SmAgAs2 [P4/nmm] | r2SCAN | states at the Fermi level 0.20 per eV per atom
ScPd6Cu intermetallic [#123] | r2SCAN | states at the Fermi level 0.88 per eV per atom
CaLaAl intermetallic [#166] | r2SCAN | states at the Fermi level 0.15 per eV per atom
Ti4ZnAlO2 [P-6m2] | r2SCAN | states at the Fermi level 0.36 per eV per atom
Pd5ZnAl2 intermetallic [#139] | r2SCAN | states at the Fermi level 0.33 per eV per atom
Ni6Cu5Sn [Cmmm] | r2SCAN | states at the Fermi level 0.61 per eV per atom
iron iridium zinc germanide FeIr4Zn2Ge [#123] | r2SCAN | states at the Fermi level 0.17 per eV per atom
bismuth zinc iron oxide Bi2ZnFeO6 [#99] | r2SCAN+U | states at the Fermi level 0.064 per eV per atom